Calculations on BaMoF6 (P-1) with r2SCAN+U yield an elastic stiffness C45 of 4.6 GPa, an elastic stiffness C46 of 3.6 GPa and an elastic stiffness C56 of 5.1 GPa.
Calculations on CaAl2Cl8 (I41/acd) with r2SCAN+rVV10 yield an elastic stiffness C11 of 20.3 GPa, an elastic stiffness C12 of 15.6 GPa, an elastic stiffness C13 of 11.6 GPa, an elastic stiffness C33 of 21.6 GPa, an elastic stiffness C44 of 3.5 GPa and an elastic stiffness C66 of 1.5 GPa.
With r2SCAN+U, we obtain for CuFeV4O12 (C2) an elastic stiffness C44 of 27.3 GPa, an elastic stiffness C55 of 32.2 GPa, an elastic stiffness C66 of 37.1 GPa, an elastic stiffness C15 of 0.7 GPa, an elastic stiffness C25 of -3.7 GPa and an elastic stiffness C35 of -4.2 GPa.
Calculations on Y4ScTe5 (I4/mmm) with r2SCAN+rVV10 yield an elastic stiffness C11 of 102 GPa, an elastic stiffness C12 of 59.0 GPa, an elastic stiffness C13 of 49.4 GPa, an elastic stiffness C33 of 86.7 GPa, an elastic stiffness C44 of 19.7 GPa and an elastic stiffness C66 of 81.0 GPa.
Calculations on C8H8HoNO9 (P-1) with r2SCAN+rVV10 yield an elastic stiffness C24 of 2.5 GPa, an elastic stiffness C25 of 4.6 GPa, an elastic stiffness C26 of 9.8 GPa, an elastic stiffness C34 of 10.6 GPa, an elastic stiffness C35 of 12.4 GPa and an elastic stiffness C36 of -7.7 GPa.
Calculations on Mg2Be3(PO4)3(OH)·6H2O (P63) with r2SCAN meta-GGA yield an elastic stiffness C11 of 121 GPa, an elastic stiffness C12 of 42.8 GPa, an elastic stiffness C13 of 22.9 GPa, an elastic stiffness C33 of 129 GPa and an elastic stiffness C44 of 33.2 GPa.
With r2SCAN meta-GGA, we obtain for Fe2Pd6Ag (C2/m) an elastic stiffness C44 of 82.6 GPa, an elastic stiffness C55 of 52.0 GPa, an elastic stiffness C66 of 64.8 GPa, an elastic stiffness C15 of 28.2 GPa, an elastic stiffness C25 of 3.1 GPa and an elastic stiffness C35 of -27.2 GPa.
With r2SCAN+U, we obtain for CaCoTeO6 (C2) an elastic stiffness C46 of -14.6 GPa.